Computed values

Compound	Symmetry	Method	Result
indium monophosphide (InP)	-	PBEsol	conventional cell volume 202.7 Å³; number of atoms in the cell 8; volume per atom 25.34 Å³
Ni3AuGe6	R-3m	r2SCAN	conventional cell volume (hexagonal axes, 30 atoms) 470.4 Å³
SrCd3Ge	I4mm	r2SCAN	unit cell volume (10 atoms) 248.3 Å³
orthorhombic CTeZn3	Pmmm, orthorhombic	PET-OMAD-S (machine-learned potential)	cell volume V (Z = 1) 85.39 Å³